First-principles data

compound  symmetry  system  theory  surface energy [J/m²]
zirconium nickel gallium antimonide Zr2Ni4GaSb  P-3m1, no. 164  (10-10) surface, 7.1-Å-thick slab  MACE-MPA-0 (machine-learned potential)  1.9